Calculated properties

According to DFT (PBEsol), BrCsFeI$_{2}$ (C2/m) (parallel spins) has a volume per atom of 39.7 Å³ per atom.
At the hybrid DFT (HSE06) level, Ag2CdSiSe4 (I-42m) shows a ΔH$_{f}$ of -0.48 eV/atom.
At the DFT (PBEsol) level, In$_{3}$IrSc$_{4}$ (P4/mmm) shows a shear modulus of elasticity of 41 GPa and a Young's modulus of 107 GPa.
At the r²SCAN+U level, FeNaO$_{8}$Tc$_{2}$ (C2/m) shows a magnetic moment on the iron atom of 3.44 μB and a magnetic moment on the technetium atom of -0.19 μB.
According to r²SCAN+rVV10 shifted to the HSE06 gap, Cs$_{2}$NaSb$_{2}$Tl (Ibam) has a calculated absorption edge offset above E$_{g}$ of 0.46 eV, an energy at which direct absorption first reaches 10 per micrometre of 1.61 eV, an α$_{direct}$ at λ = 589 nm of 35 per μm and an ideal solar cell efficiency for a 0.5 μm thick absorber with direct absorption only of 15.6 %.
According to DFT (PBEsol), Al$_{2}$GaPSb$_{2}$ (P3m1) has a volume per atom of 26.2 Å³ per atom.
According to r²SCAN shifted to the HSE06 gap, CuF$_{9}$Tl$_{3}$Zn$_{2}$ (C2/m) has a refractive index at 589 nm for light polarized at 43° to a of 1.78, an index of refraction for b-polarized light (589 nm) of 1.82 and a refractive index (589 nm, 46° from c) of 1.83.
According to r²SCAN+rVV10, Cl$_{2}$N$_{3}$SSeV (P$\bar{1}$) has a directional harmonic mean hole mass ⟨1/m$_{h}$*⟩⁻¹ of 2.649 mₑ.